First-principles data

[r2SCAN+rVV10] Hg2Tl6Se2S [#12]: band centre from the valence band top (filled shells, Se 4p) = -2.24 eV, electrons per atom (filled shells, S 3p) = 4.6, band centre from the valence band top (filled shells, S 3p) = -2.62 eV
[r2SCAN+rVV10] RbEuAsS3 [#14]: band centre from the valence band top (filled shells, As 4s) = -12.31 eV, electrons per atom (filled shells, As 4p) = 2.8, electrons per atom (filled shells, S 3p) = 4.7, band centre from the valence band top (filled shells, S 3p) = -4.00 eV
[r2SCAN+rVV10] TlSrSeI [R3m]: band centre from the valence band top (filled shells, I 5p) = -2.21 eV
[r2SCAN+rVV10] Bi2TeSeBr2 [#156]: band centre from the valence band top (filled shells, Te 5p) = -1.71 eV, electrons per atom (filled shells, Se 4p) = 4.4, band centre from the valence band top (filled shells, Se 4p) = -2.14 eV, electrons per atom (filled shells, Br 4p) = 5.4, band centre from the valence band top (filled shells, Br 4p) = -2.45 eV
[r2SCAN+rVV10] Cs3SbTe4 [#217]: band centre from the valence band top (filled shells, Te 5s) = -9.66 eV, electrons per atom (filled shells, Te 5p) = 4.7, band centre from the valence band top (filled shells, Te 5p) = -0.91 eV
[r2SCAN+rVV10] Na2ZnSn2S6 [#43]: band centre from the valence band top (filled shells, S 3p) = -1.69 eV
[r2SCAN+U] RbCeIn2Cl6 [#146]: band centre from the valence band top (filled shells, In 5s) = -2.46 eV, electrons per atom (filled shells, In 5p) = 0.7, electrons per atom (filled shells, Cl 3p) = 5.5, band centre from the valence band top (filled shells, Cl 3p) = -2.97 eV
[r2SCAN+rVV10] BaBi2Se4 [Cmcm]: band centre from the valence band top (filled shells, Se 4p) = -1.81 eV
[r2SCAN+rVV10] Ag3In2GaSe6 [#5]: band centre from the valence band top (filled shells, Ga 4s) = -7.62 eV, electrons per atom (filled shells, Ga 4p) = 1.7, electrons per atom (filled shells, Se 4p) = 4.6, band centre from the valence band top (filled shells, Se 4p) = -2.89 eV
[r2SCAN+rVV10] PtGeS3 [#12]: band centre from the valence band top (filled shells, S 3p) = -3.50 eV
[r²SCAN] Li2GeSeS2 [#36]: band centre from the valence band top (filled shells, S 3p) = -1.46 eV
[r2SCAN+rVV10] Tl4Y3US8 [#166]: band centre from the valence band top (filled shells, U 5f) = -0.42 eV, electrons per atom (filled shells, S 3p) = 4.7, band centre from the valence band top (filled shells, S 3p) = -3.84 eV
[r2SCAN+rVV10] ZrGeTe4 [#36]: band centre from the valence band top (filled shells, Te 5s) = -11.21 eV, electrons per atom (filled shells, Te 5p) = 4.2, band centre from the valence band top (filled shells, Te 5p) = -2.82 eV
[r2SCAN+U+rVV10] MnGaIBr4 [#2]: band centre from the valence band top (filled shells, I 5p) = -1.33 eV, electrons per atom (filled shells, Br 4p) = 5.3, band centre from the valence band top (filled shells, Br 4p) = -2.73 eV
[r2SCAN+U+rVV10] RbTlMoBr6 [#163]: band centre from the valence band top (filled shells, Mo 4d) = -3.07 eV, electrons per atom (filled shells, Br 4p) = 5.4, band centre from the valence band top (filled shells, Br 4p) = -2.29 eV